Formula & Space group & Method & Result \\
\hline
NdBa2SbO6 & R-3 & r2SCAN shifted to the HSE06 gap & refractive index at long wavelengths 1.94; electronic permittivity 3.77; refractive index at 589 nm 1.97; birefringence at long wavelengths 0.014; birefringence at 589 nm 0.014; Abbe number 43 \\
CrAg5Cl8 & Cmmm & r2SCAN+U shifted to the HSE06 gap & refractive index at long wavelengths 1.95; electronic permittivity 3.79; refractive index at 589 nm 2.00; birefringence at long wavelengths 0.031; birefringence at 589 nm 0.035; onset of direct absorption at 1 per μm 3.04 eV \\
BiY3Se6 & P21/m & r2SCAN shifted to the HSE06 gap+SOC & refractive index at long wavelengths 3.06; electronic permittivity 9.34; refractive index at 589 nm 3.65; birefringence at long wavelengths 0.094; birefringence at 589 nm 0.265; onset of direct absorption at 1 per μm 1.58 eV \\
C10H5ClF2N2OS & P-1 & r2SCAN+rVV10 shifted to the HSE06 gap & refractive index at long wavelengths 1.84; electronic permittivity 3.40; refractive index at 589 nm 1.91; birefringence at long wavelengths 0.520; birefringence at 589 nm 0.613; Abbe number 16 \\
SrNaI2Br & P21/m & r2SCAN shifted to the HSE06 gap+SOC & refractive index at long wavelengths 1.80; electronic permittivity 3.25; refractive index at 589 nm 1.85; birefringence at long wavelengths 0.023; birefringence at 589 nm 0.025; Abbe number 26 \\
BiMgSr2Sb & Cmc21 & r2SCAN shifted to the HSE06 gap+SOC & refractive index at long wavelengths 3.13; electronic permittivity 9.80; refractive index at 589 nm 4.08; birefringence at long wavelengths 0.072; birefringence at 589 nm 0.154; onset of direct absorption at 1 per μm 1.15 eV \\
CdHg4As2I4 & P21 & r2SCAN+rVV10 shifted to the HSE06 gap & refractive index at long wavelengths 2.61; electronic permittivity 6.79; refractive index at 589 nm 2.96; birefringence at long wavelengths 0.071; birefringence at 589 nm 0.112; onset of direct absorption at 1 per μm 1.87 eV \\
Na3CuH4 & Pmn21 & r2SCAN shifted to the HSE06 gap & refractive index at long wavelengths 1.88; electronic permittivity 3.54; refractive index at 589 nm 1.99; birefringence at long wavelengths 0.023; birefringence at 589 nm 0.033; Abbe number 11 \\
K3Al4P2O8F9 & P21/m & r2SCAN shifted to the HSE06 gap & refractive index at long wavelengths 1.47; electronic permittivity 2.16; refractive index at 589 nm 1.48; birefringence at long wavelengths 0.005; birefringence at 589 nm 0.006; Abbe number 110 \\
Ag2GeO2F2 & C2/m & r2SCAN shifted to the HSE06 gap & refractive index at long wavelengths 1.97; electronic permittivity 3.87; refractive index at 589 nm 2.03; birefringence at long wavelengths 0.045; birefringence at 589 nm 0.052; onset of direct absorption at 1 per μm 2.78 eV \\
AgIBr2 & C2/m & r2SCAN+rVV10 shifted to the HSE06 gap & refractive index at long wavelengths 2.59; electronic permittivity 6.70; refractive index at 589 nm 3.17; birefringence at long wavelengths 1.460; birefringence at 589 nm 2.573; onset of direct absorption at 1 per μm 1.75 eV \\
BiSbS3 & C2/m & r2SCAN+rVV10 shifted to the HSE06 gap & refractive index at long wavelengths 3.50; electronic permittivity 12.3; refractive index at 589 nm 4.28; birefringence at long wavelengths 0.428; birefringence at 589 nm 0.923; onset of direct absorption at 1 per μm 1.46 eV \\
U3BaRb4O12 & Im-3m & r2SCAN shifted to the HSE06 gap+SOC & refractive index at long wavelengths 1.95; electronic permittivity 3.80; refractive index at 589 nm 2.00; Abbe number 22; onset of direct absorption at 1 per μm 3.55 eV; calculated onset above band gap 0.27 eV \\
PuNiCl6 & C2/m & r2SCAN+U+rVV10 shifted to the HSE06 gap & refractive index at long wavelengths 1.97; electronic permittivity 3.87; refractive index at 589 nm 2.06; birefringence at long wavelengths 0.154; birefringence at 589 nm 0.222; onset of direct absorption at 1 per μm 2.54 eV \\
SrTe2O5 & P21/c & r2SCAN shifted to the HSE06 gap & refractive index at long wavelengths 1.86; electronic permittivity 3.46; refractive index at 589 nm 1.90; birefringence at long wavelengths 0.112; birefringence at 589 nm 0.125; Abbe number 28 \\
Pb3Sr2O8 & C2/m & r2SCAN shifted to the HSE06 gap & refractive index at long wavelengths 2.03; electronic permittivity 4.14; refractive index at 589 nm 2.13; birefringence at long wavelengths 0.058; birefringence at 589 nm 0.052; onset of direct absorption at 1 per μm 2.83 eV \\